At the r²SCAN+rVV10 level, GaTaW8Se3S15 (space group P-3m1) shows a volume of 19.5 Å³/atom.

According to r²SCAN+DMFT at 600 K with a fixed double counting, tetragonal Fe5SiB2 (space group #140) (double counting: fixed, kelvin: 600) has a magnetic ions' share of the states at the poorer edge of the gap by DMFT, taken as 0 if there is no gap or a wide band sets it of 0.00 %.

At the PET-OMat-S (machine-learned potential) level, YZr2N3 (space group P-3m1) shows a formation energy of -1.83 eV/atom.

According to WC, a (110) slab of tetragonal Sc3Ru2Ni (space group #123) (slab thickness = 6.7 Å) has a work function of 3.79 eV.

According to r²SCAN+rVV10 shifted to the HSE06 gap, orthorhombic Cs3AuCl2 (space group #71) has a refractive index at long wavelengths of 1.79, an electronic permittivity of 3.19, a refractive index at 589 nm of 1.85, a birefringence at long wavelengths of 0.022, a birefringence at 589 nm of 0.034 and a Abbe number of 15.

According to GW (G0W0@r²SCAN), monoclinic BaSc2O4 (space group #15) has a calculated least direct gap of 6.42 eV, a quasiparticle weight at valence top of 0.77, a quasiparticle weight at conduction bottom of 0.80, a calculated band gap with spin-orbit coupling of 6.41 eV and a calculated least direct gap with spin-orbit coupling of 6.41 eV.

According to PET-OMat-S (machine-learned potential), tetragonal LaPtGeN (space group #129) has a formation energy of -0.97 eV/atom.

According to HSE06+SOC, HfTiSe4 (space group P2/m) has a undoped Seebeck coefficient (best conducting, 300 K) of 290 μV/K, a undoped Seebeck coefficient (best conducting, 600 K) of 77 μV/K, a undoped Seebeck coefficient (best conducting, 900 K) of 28 μV/K, a undoped Seebeck coefficient (second, 300 K) of 222 μV/K, a undoped Seebeck coefficient (second, 600 K) of 142 μV/K and a undoped Seebeck coefficient (second, 900 K) of 85 μV/K.

At the DFT-HSE06 level, Rb2CrF5 (space group Pnma) shows a sizes of the largest moments within atomic spheres (Cr) of 2.39 μB.

At the DFT-r2SCAN level, BaAlSi (space group Pnma) shows a mean interband ε2 from 800 to 2500 nm of 20.

According to rev-vdW-DF2, tetragonal Zr4NiGa (space group #124) (under 6 GPa pressure) has a calculated band gap of 0.00 eV.

According to DFT-r2SCAN, hexagonal BaMgAg3 (space group #194) has a mean Bader basin volume (Ba) of 27.4 Å³, a mean Bader basin volume (Mg) of 7.8 Å³ and a mean Bader basin volume (Ag) of 31.2 Å³.

According to r²SCAN+rVV10, FeRh2In (space group P4/mmm) (-4.5% uniaxial strain along [100]) has a net magnetic moment of 1.14 μB/atom.

According to DFT-r2SCAN, orthorhombic KPbPO4 (space group #62) has a mean Bader charge (K) of 0.87 e, a mean Bader charge (Pb) of 1.50 e, a mean Bader charge (P) of 3.84 e and a mean Bader charge (O) of -1.55 e.

According to DFT-r2SCAN, tetragonal LiBiPd2O4 (space group #129) (at a temperature of 600 K) has a lattice thermal conductivity within one 100 nm grain (a) of 4.7 W/(m K), a lattice thermal conductivity within one 100 nm grain (b) of 4.7 W/(m K) and a lattice thermal conductivity within one 100 nm grain (c) of 1.9 W/(m K).

At the DFT-r2SCAN level, BiMg2IrO8 (space group Cmmm) shows a volume of 11.6 Å³/atom.

At the DFT-r2SCAN level, Pd2AsO6 (space group P42/mnm) shows a states at the Fermi level per eV per atom of its element (Pd 4d) of 0.40, a states at the Fermi level per eV per atom of its element (As 4s) of 0.052, a states at the Fermi level per eV per atom of its element (As 4p) of 0.031 and a states at the Fermi level per eV per atom of its element (O 2p) of 0.083.

According to DFT-PBEsol, RuNi4Al5 (space group P4/mmm) (+1.5% uniaxial strain along [001], other dimensions held) has a calculated band gap of 0.00 eV.

At the r²SCAN+rVV10 level, hexagonal Na3Sb(10-11) covered by tetragonal Nb3Si(100) (remark: this method failed a lab check: work of separation) shows a work of separation of 1.34 J/m².

According to DFT-r2SCAN, monoclinic ZrTiCo (space group #11) has a formation energy of -0.12 eV/atom.

According to DFT-r2SCAN, half-Heusler ErAuPb has a reflectance (450 nm) of 54 %, a reflectance (550 nm) of 57 %, a reflectance (633 nm) of 57 % and a reflectance (650 nm) of 57 %.

At the DFT-r2SCAN level, rhombohedral Sc4CoNi2Au (space group #166) shows a resistivity times mean free path along worst axis of 48.6 ×10⁻¹⁶ Ω m².

According to DFT-r2SCAN, La2Rh4GeSb3 (space group P-4m2) has an electrons per atom (filled shells, La 5d) of 2.2, a band centre from the Fermi level (filled shells, La 5d) of -2.46 eV, an electrons per atom (filled shells, La 4f) of 0.2, a band centre from the Fermi level (filled shells, La 4f) of -1.83 eV, an electrons per atom (filled shells, Rh 4d) of 8.4 and a band centre from the Fermi level (filled shells, Rh 4d) of -2.67 eV.

According to r²SCAN+SOC, tetragonal BaCr2P2 (space group #139) has a magnetic anisotropy constant of 0.33 MJ/m³ and a magnetic anisotropy energy of 0.10 meV per magnetic atom.